Ir3Si (I4/mcm, #140), dilute Sr impurity / DFT-r2SCAN (remark: it replaces Ir; with a chemical potential of 0.0 eV for the replaced atom) / solution energy relative to the elemental solute: 2.92 eV
ScB9N (R-3m, #166), dilute Co impurity / DFT-r2SCAN (remark: it replaces Sc; with a chemical potential of -3.3 eV for the replaced atom) / solution energy relative to the elemental solute: 0.31 eV
Ti4GeSi7 (I212121, #24), dilute In impurity / DFT-r2SCAN (remark: it replaces Ge; with a chemical potential of 0.0 eV for the replaced atom) / solution energy relative to the elemental solute: 1.37 eV
SRO (I4/mcm, #140), dilute Mn impurity / DFT-r2SCAN (remark: it replaces Ru; with a chemical potential of -1.12 eV for the replaced atom) / solution energy relative to the elemental solute: -3.89 eV